DFT results

At the r2SCAN+rVV10 level, the LaAlO$_{3}$ (10$\bar{1}$4) [R$\bar{3}$c] (distorted by relaxation)/W (110) [Im$\bar{3}$m] interface (remark: an idealized interface; this method failed its lab check) shows a relaxed-ion interfacial 1/C of 0.8 m²/F and an interface contribution to EOT (relaxed ions) of 0.3 Å.